{"compound": "Co₄FeMnGe₂", "space_group": "Amm2, orthorhombic", "method": "r²SCAN", "calculated density [g/cm³]": 8.78, "energy relative to the most stable decomposition products [meV atom⁻¹]": 50, "cohesive energy [eV per atom]": 4.51, "D(EF) [per eV per atom]": 0.18}
{"compound": "TiWAlC", "space_group": "P-6m2", "method": "PBEsol", "ρ(300 K) [micro-ohm cm]": 40.7}